Computed values

* Co2 Ga4 Mn1 (R-3m): r2SCAN magnetic moment 0.00 μB per formula unit
* Fe7 Ni5 (P4/mmm): r2SCAN net magnetic moment per f.u. 23.07 μB
* Ba2 Mn1 O6 Se1 (P4/mmm): HSE06 (remark: not the ground state) total magnetic moment 3.59 μB/formula unit
* KAg5Cl8 (P-1): r2SCAN+rVV10 total spin moment per formula unit 0.00 μB
* Zn4 Zr5 (Im-3m): r2SCAN net magnetisation 0.00 μB per formula unit
* Mg2Mn9GaO16 (R3m): PBE+U (remark: another spin order may be lower) magnetic moment per formula unit 38.00 μB
* B7 Mg3 O13 S1 (I-4c2): r2SCAN total spin moment 1.00 μB per formula unit
* Br1 Cl4 Cs1 Th1 (Pnma): r2SCAN+rVV10 total magnetic moment 0.00 μB/formula unit
* Lu3NCl6 (C2/m): r2SCAN+rVV10 net magnetic moment 0.00 μB per formula unit
* As2 Fe4 O9 (P21/c): PBE+U magnetic moment 0.00 μB per formula unit
* Pt3AlNi4 (Pmm2): AM05 (remark: another spin order may be lower) net magnetic moment 2.57 μB per formula unit
* Lu1 Mg2 (Cmcm): r2SCAN (remark: the magnetic order is undecided) total spin moment per formula unit 0.29 μB
* Ag2 Mg1 Mn1 O4 (P2/m): N12 (remark: other calculations of this phase find no net moment) total spin moment per formula unit 3.00 μB
* Ba1 Ca1 Mg1 (Imma): r2SCAN net magnetic moment 0.01 μB per formula unit
* Ga1 Ge1 Li1 Pd1 (Pbam): r2SCAN net magnetic moment 0.00 μB/formula unit
* orthorhombic perovskite BiInO3 (Pna21): r2SCAN+rVV10 total magnetic moment 0.00 μB/formula unit